First-principles data

compound & space group & functional & remark & result \\
\hline
CrAcHO2 & No. 136 & r²SCAN+rVV10 & - & net moment 0.00 μB per formula unit \\
KBa15Sr7GdAs16 & P1 & r²SCANh & - & magnetic moment 7.00 μB per formula unit \\
FeB & No. 62 & TM & - & total magnetic moment 1.19 μB per formula unit \\
CdScCeH7 & No. 1 & r²SCAN+rVV10 & the magnetic order is undecided & total spin moment per formula unit 0.92 μB \\
Ta2NS2 & No. 164 & r²SCAN+rVV10 & - & magnetic moment 0.00 μB/formula unit \\
VLa2O5 & No. 11 & r²SCAN+U & the magnetic order is undecided & net magnetic moment 1.00 μB/formula unit \\
In4Eu & No. 12 & DFT-r2SCAN & - & net moment per formula unit 0.00 μB \\
Bi3Cu9Mn2 & No. 38 & DFT-PBE & another spin order may be lower & total magnetic moment 7.77 μB per formula unit \\
PbLi2GeS4 & No. 121 & DFT-r2SCAN & - & total spin moment per formula unit 0.00 μB \\
CaLi2GeO4 & No. 82 & DFT-r2SCAN & - & total magnetic moment 0.00 μB per formula unit \\
DyRbO2 & No. 166 & DFT-r2SCAN & 4f moments left out & magnetic moment per formula unit 0.00 μB \\
Pt3Co5Fe2 & No. 156 & DFT-r2SCAN & another spin order may be lower & net moment per formula unit 15.60 μB \\